{"formula": "Rb2Ca3Br8", "sg": "C2/m", "xc": "r2SCAN+rVV10", "conduction-band density-of-states effective mass [m_e]": 0.41, "conduction-band effective DOS at 300 K [per cm³]": 6.7e+18, "energy of the next conduction band above the lowest one [eV]": 0.41, "m_h* [m_e]": 7.1, "hole density-of-states effective mass [m_e]": 8.3, "effective density of states for holes at T = 300 K [per cm³]": 6e+20}
{"formula": "Ba4BiPO", "sg": "I4mm", "xc": "HSE06", "calculated E_gap [eV]": 1.1}
{"formula": "La2Rh3Au4", "sg": "Fmmm", "xc": "r2SCAN", "average volume per atom [Å³ per atom]": 20}
{"formula": "Mn2TeO6", "sg": "P4_2/mnm", "xc": "r2SCAN+U", "pressure derivative of the band gap [meV/GPa]": -19.7, "calculated dE_g/d ln V [eV]": 3.34, "calculated a_V (lowest direct gap) [eV]": 3.47, "slope of ln(magnetic moment) vs. ln(volume)": 0.22, "bulk modulus under hydrostatic loading [GPa]": 170}